Computed values

Calculations on CuAu-I-type MnPt with r2SCAN, with independent particles yield an imaginary part of the film's refractive index at 248 nm of 2.42 and a film refractive index at 248 nm of 1.33.